DFT results

- film of Li₂CN₂(101) on TiO₂(101) (P4₂/mnm): r2SCAN+rVV10 separation work 0.939 J/m², closest atomic contact across the interface 1.86 Å, interface dipole -1.62 eV
- Pm-3n V3Ge(111) on P63/mmc Lu(0001), fit 2: r2SCAN+rVV10 separation work 3.46 J/m², closest atomic contact across the interface 2.71 Å, ΔΦ (film relative to the substrate) 0.594 eV
- film of Hf(0001) on TaB₂(0001): r2SCAN+rVV10 separation work 7.37 J/m², closest atomic contact across the interface 2.45 Å, ΔΦ (film relative to the substrate) -1.58 eV
- film of Mo(111) on CaMg₂Sb₂(0001): r2SCAN+rVV10 (remark: this method failed a lab check: work of separation) separation work 2.77 J/m²